{"formula": "Y4Al4O11", "sg": "P1", "case": "V_O, 1a site (0.22, 0.84, 0.71), most favorable growth conditions for the defect", "xc": "r²SCAN with HSE06 band edges", "remark": "The perfect crystal gains by a distortion that a defect or a carrier set off in another calculation, so it is probably unstable at 0 K, and these numbers are for the undistorted form", "charge-state +2 formation energy (E_F at the VB maximum) [eV]": 1.09, "charge-state +1 formation energy (E_F at the VB maximum) [eV]": 0.55, "charge-state 0 formation energy (E_F at the VB maximum) [eV]": 1.04, "charge-state -1 formation energy (E_F at the VB maximum) [eV]": 3.12, "charge-state -2 formation energy (E_F at the VB maximum) [eV]": 5.59}
{"formula": "(132) HgZn2Se3 surface", "sg": "Imm2", "xc": "r²SCAN+rVV10", "E_surf [J/m^2]": 0.46}